- HfTi$_4$Ru$_5$ (space group #123), 99Ru nuclear gamma resonance (NGR) spectrum: r²SCAN mean IS (vs. metallic Ru) 0.00 mm/s
- VRu (space group #10), 99Ru nuclear gamma resonance (NGR) spectrum: r²SCAN mean IS (vs. metallic Ru) 0.09 mm/s
- Ru4Rh7Pt (space group P-1), 99Ru Mössbauer spectrum: r²SCAN mean IS (vs. metallic Ru) -0.06 mm/s
- CoRu$_3$Al$_4$ (space group #139), 99Ru nuclear gamma resonance (NGR) spectrum: r²SCAN mean IS (vs. metallic Ru) -0.36 mm/s
- Zr$_2$Ru$_5$GeB$_2$ (space group #127), 99Ru nuclear gamma resonance (NGR) spectrum: r²SCAN mean IS (vs. metallic Ru) -0.28 mm/s